Calculated properties

Task: estimate the PBEsol result for AlIn₂GaAs₄ (space group P-42m).
Answer: unit-cell volume (8 atoms) 202.9 Å³ and volume per atom 25.37 Å³

Task: estimate the r2SCAN+rVV10 result for AlB₂N₃ (space group Cm).
Answer: unit-cell volume 103.0 Å³, number of atoms in the cell 12 and volume per atom 8.581 Å³

Task: estimate the r²SCAN result for Mo2N (space group I41/amd).
Answer: unit-cell volume (Z = 4) 143.4 Å³

Q: What does HSE12s give for Ti4SbN2S (space group P-6m2)?
A: The unit-cell volume is 103.8 Å³ and the number of atoms in the cell is 8.

Q: What does OFR2 give for spinel CuV₂S₄?
A: The unit-cell volume is 931.3 Å³ and the number of atoms in the cell is 56.

Q: What does r2SCAN+rVV10 give for KErS₂ (space group R-3m)?
A: The unit-cell volume (hexagonal axes) is 298.2 Å³, the number of atoms in the cell is 12 and the volume per atom is 24.85 Å³.

Task: estimate the PBEsol result for ZrTiSi₄ (space group Pmma).
Answer: unit-cell volume 181.4 Å³, number of atoms in the cell 12 and volume per atom 15.12 Å³

Q: What does HSEsol give for A15 Cr₃Si?
A: The unit-cell volume (Z = 2) is 86.22 Å³ and the volume per atom is 10.78 Å³.

Task: estimate the PBEsol result for Sr₂InGa₃O₈ (space group R-3m).
Answer: unit-cell volume (hexagonal axes) 551.0 Å³, number of formula units Z 3 and volume per atom 13.12 Å³

Task: estimate the rigid-ion Morse (force field) result for BaSrTi₂O₆ (space group P4/mmm).
Answer: unit-cell volume (10 atoms) 124.5 Å³

Task: estimate the PET-OMat-S (machine-learned potential) result for NbV₂B₃ (space group I4/mmm).
Answer: unit-cell volume (Z = 2) 129.4 Å³

Task: estimate the HSE06 result for La2NiCu (space group Amm2).
Answer: unit-cell volume (8 atoms) 196.6 Å³

Q: What does r²SCAN give for AgMg₂GaS₄ (space group Pmn2₁)?
A: The unit-cell volume is 355.0 Å³, the number of atoms in the cell is 16 and the volume per atom is 22.19 Å³.

Task: estimate the HSE06+D3 result for Dy4GaSbS9 (space group Aea2).
Answer: unit-cell volume (Z = 8) 2480 Å³ and volume per atom 20.67 Å³

Q: What does PBEsol give for MnPtNi₆ (space group P4/mmm)?
A: The unit-cell volume (Z = 1) is 89.90 Å³ and the volume per atom is 11.24 Å³.

Task: estimate the r²SCAN result for Y₂Co₂BeSi (space group C2/m).
Answer: unit-cell volume (12 atoms) 187.7 Å³ and volume per atom 15.64 Å³

Q: What does r²SCAN give for InGaTeO6 (space group P321)?
A: The unit-cell volume (Z = 3) is 306.4 Å³.

Task: estimate the vdW-DF3-opt2 result for CsSb₄O₆Cl (space group P6/mmm).
Answer: unit-cell volume (Z = 1) 276.6 Å³

Task: estimate the r²SCAN result for Mn₂Cu₂ZnAl (space group C2/m).
Answer: unit-cell volume 164.9 Å³ and number of formula units Z 2

Task: estimate the GFN1-xTB (tight binding) result for SnSi₄ (space group Cm).
Answer: unit-cell volume 474.0 Å³, number of formula units Z 4 and volume per atom 23.70 Å³

Q: What does r2SCAN+rVV10 give for KCuZrTe₂S (space group Cmcm)?
A: The unit-cell volume (24 atoms) is 615.4 Å³.

Task: estimate the r²SCAN result for LiTe (space group P6₃/mmc).
Answer: unit-cell volume 103.6 Å³ and number of atoms in the cell 4

Task: estimate the r2SCAN+U result for Co3Au2O6 (space group P-3m1).
Answer: unit-cell volume 116.9 Å³, number of atoms in the cell 11 and volume per atom 10.63 Å³

Task: estimate the PBEsol result for Ir₂NiCu (space group I4/mmm).
Answer: unit-cell volume (Z = 2) 100.4 Å³ and volume per atom 12.54 Å³